With GGA-PBE, we obtain for hexagonal In₂VCS (#187) a volume of the conventional unit cell (Z = 1) of 97.43 Å³.
With r²SCAN, we obtain for monoclinic ZnAl₂B₂ON₄ (#4) a unit-cell volume of 780.8 Å³ and a number of formula units Z of 8.
Calculations on rhombohedral Mg₂AuZn₃ (#166) with r²SCAN yield a volume of the conventional unit cell (hexagonal axes) of 297.6 Å³, a number of atoms in the cell of 18 and a volume per atom of 16.53 Å³.
Calculations on rhombohedral AgNO₃ (#167) with vdW-DF2 yield a volume of the conventional unit cell (hexagonal axes) of 433.3 Å³, a number of formula units Z of 6 and a volume per atom of 14.44 Å³.
Calculations on rhombohedral PtTe (#166) with LAK yield a unit cell volume (hexagonal axes) of 308.0 Å³, a number of formula units Z of 6 and a volume per atom of 25.67 Å³.
Calculations on cubic AuZnGe (#216) with SevenNet-l3i5 (machine-learned potential) yield a unit cell volume (Z = 4) of 235.1 Å³.
Calculations on tetragonal V₂Os₃Al (#123) with r²SCAN yield a unit cell volume of 80.94 Å³ and a number of formula units Z of 1.
Calculations on rhombohedral PdTe₃ (#166) with r²SCAN yield a unit-cell volume (hexagonal axes, 24 atoms) of 632.2 Å³.
Calculations on tetragonal TaRuCN (#123) with LDA yield a volume of the conventional unit cell (4 atoms) of 40.42 Å³ and a volume per atom of 10.10 Å³.
Calculations on orthorhombic ScIn₃Bi₂O₄ (#38) with HSE yield a unit-cell volume of 375.9 Å³, a number of atoms in the cell of 20 and a volume per atom of 18.79 Å³.
With MACE-MPA-0 (machine-learned potential), we obtain for monoclinic Cu₄CdSi₂S₇ (#5) a volume of the conventional unit cell (Z = 2) of 526.2 Å³ and a volume per atom of 18.79 Å³.
Calculations on Ba3Zn2Sb4 (C2/m) with r²SCAN yield a unit cell volume of 607.7 Å³, a number of formula units Z of 2 and a volume per atom of 33.76 Å³.
With r²SCAN, we obtain for cubic AgCd (#227) a conventional cell volume of 302.0 Å³, a number of formula units Z of 8 and a volume per atom of 18.88 Å³.
Calculations on monoclinic Sn₂SSe₃ (#10) with PBE+D3(BJ) yield a unit cell volume (12 atoms) of 298.5 Å³ and a volume per atom of 24.87 Å³.
Calculations on trigonal LaAl₂Ge₂ (#164) with MACE-MPA-0 (machine-learned potential) yield a unit-cell volume of 113.4 Å³, a number of formula units Z of 1 and a volume per atom of 22.68 Å³.
With vdW-DF-C09, we obtain for rhombohedral ZnSnO₃ (#160) a cell volume V (hexagonal axes, Z = 3) of 181.6 Å³.
Calculations on monoclinic Rb₂HfO₃ (#12) with r2SCAN+rVV10 yield a cell volume of 397.4 Å³ and a number of atoms in the cell of 24.
With HSE, we obtain for LaInCaTe3 (Cmcm) a unit cell volume of 968.5 Å³ and a number of formula units Z of 4.
Calculations on trigonal Sb₂TeSe₂ (#164) with r2SCAN+rVV10 yield a volume of the conventional unit cell (Z = 1) of 147.4 Å³.
Calculations on rhombohedral Bi₄Se₃Te₃ (#160) with r2SCAN+D3(BJ) yield a unit cell volume (hexagonal axes) of 956.2 Å³, a number of formula units Z of 3 and a volume per atom of 31.87 Å³.
With r²SCAN, we obtain for orthorhombic LaLuTeSe₂ (#63) a conventional cell volume of 585.2 Å³ and a number of formula units Z of 4.
With r²SCAN, we obtain for orthorhombic Bi₂GaTaO₇ (#74) a unit-cell volume of 566.3 Å³ and a number of atoms in the cell of 44.
Calculations on HfTiB4 (Immm) with HSE yield a cell volume of 110.2 Å³ and a number of formula units Z of 2.
Calculations on rhombohedral ScY₂Al₂N₅ (#160) with MS2 yield a volume of the conventional unit cell (hexagonal axes, Z = 3) of 425.5 Å³ and a volume per atom of 14.18 Å³.
Calculations on monoclinic Ta₂O₅ (#8) with r²SCAN yield a unit cell volume (42 atoms) of 539.8 Å³.
Calculations on tetragonal TiCoSb (#129) with LDA yield a conventional cell volume (Z = 2) of 93.38 Å³.
Calculations on AuCl (I41/amd) with MACE-MPA-0 (machine-learned potential) yield a unit cell volume of 469.1 Å³ and a number of formula units Z of 8.
Calculations on trigonal Ru₃IrNi₂ (#156) with HSE yield a unit cell volume (Z = 1) of 75.69 Å³.
With SevenNet-0 (machine-learned potential), we obtain for tetragonal TaRhPtPd (#119) a unit-cell volume (8 atoms) of 124.1 Å³.
With PBE+D3(BJ), we obtain for orthorhombic W₃VS₈ (#25) a conventional cell volume of 205.4 Å³, a number of formula units Z of 1 and a volume per atom of 17.12 Å³.
Calculations on monoclinic C₃H₆NNaO₄ (#14) with r2SCAN+rVV10 yield a unit cell volume of 507.6 Å³ and a number of atoms in the cell of 60.
With r2SCAN+rVV10, we obtain for FrRbH2 (P4/mmm) a unit cell volume of 120.7 Å³, a number of atoms in the cell of 4 and a volume per atom of 30.18 Å³.